DFT (r2SCAN) predicts that Bi₂ClO₄Tb in P4/mmm, no. 123 (T = 300 K) has a phonon frequency below which 50% of the heat is carried of 59 cm^-1 and a phonon frequency below which 90% of the heat is carried of 307 cm^-1.
r2SCAN+U gives CoSO4·H2O in C2/c (at 300 K) a phonon frequency below which 50% of the heat is carried of 62 cm^-1 and a phonon frequency below which 90% of the heat is carried of 193 cm^-1.
r2SCAN+U predicts that BaMn₂O₁₄P₄ in P-1, no. 2 (T = 600 K) has a phonon frequency below which 50% of the heat is carried of 78 cm^-1 and a phonon frequency below which 90% of the heat is carried of 399 cm^-1.